Q: What does r2SCAN+rVV10 give for Pb3 Se1 Sn2 Te4 [I4/mmm] (remark: doubtful: the gap is so narrow that the bands may be crossed or inverted)?
A: The calculated smallest direct gap is 0.143 eV.

Q: What does HISS give for Al1 Ga2 P1 Sb2 [P3m1] (+1% biaxial strain in the (10-10) plane) (remark: doubtful)?
A: The calculated smallest direct gap is 0.332 eV.

Task: estimate the rev-vdW-DF2 result for I2 O1 Se1 [P2_1/c] (at 1 GPa).
Answer: calculated smallest direct gap 1.112 eV

In the lab, GaAs (F-43m) shows a band gap of 1.42 eV (sphalerite, 298 K).
Q: What does hybrid DFT (HSE06) give for zinc-blende gallium monoarsenide [F-43m]?
A: The calculated smallest direct gap is 1.348 eV.